First-principles data

We ran PET-OMat-S (machine-learned potential) on zinc-blende BeSe (F-43m, cubic) and found that its V/N is 17 Å^3/atom.
When cubic CsAu (Pm-3m, cubic) (biaxial ε_∥ = -1.2%, (110) plane) is calculated with TASK (remark: doubtful), the average electron effective mass is 0.27 m_0.
We ran HSE06, with the vacuum from r2SCAN+rVV10 on a (010)-oriented orthorhombic CuAlSe2 surface (Pmc21, orthorhombic) and found that its surface ionization energy (HSE06) is 5.47 eV and its E_vac − E_CBM (HSE06, most stable face) is 3.25 eV.
We ran r2SCAN on tetragonal Nb2Ni7Si5 (I4/mmm, tetragonal) and found that its theoretical density is 7.23 g/cc, its crystal binding energy relative to isolated atoms is 5.45 eV/atom and its N(E_F) is 0.56 per eV per atom.
When ZnSiN2 (P3m1) is calculated with LDA, the frequency of the lowest Γ-point optical mode (negative values denote imaginary frequencies) is 169.5 1/cm.
We ran r2SCAN+U on rhombohedral Cd2MnUO6 (R3, rhombohedral) (remark: the magnetic order is undecided) and found that its maximum magnetic moment on an individual atom is 4.16 Bohr magnetons, its net magnetization is 0.43 T and its energy by which FM order is favored over the best competing order is 0.0 meV per magnetic atom.
When tetragonal Li2YScO4 (P4122, tetragonal) is calculated with HSE06, the calculated minimum direct band gap is 6.04 eV.
When Rb2BeF6 (Fm-3m) is calculated with r2SCAN, the net magnetic moment μ is 0.2 Bohr magnetons per atom.
When MgHf (P4/nmm) is calculated with r2SCAN, the calculated bandgap is 0.0 eV.
When a (010)-oriented orthorhombic Pd2Zn surface (Pnma, orthorhombic) (8.4 Å thick film) is calculated with PBE, the calculated bandgap is 0.0 eV.
When In2GaN3 (P-3m1) is calculated with GFN1-xTB (tight binding), the frequency of the lowest Γ-point optical mode (negative values denote imaginary frequencies) is 93.96 1/cm.
When trigonal AlNbCP (P3m1, trigonal) is calculated with PBE, the DOS near E_F (about ±0.2 eV) is 0.353 states/eV per atom and the mean Fermi speed is 5.312 10⁵ m/s.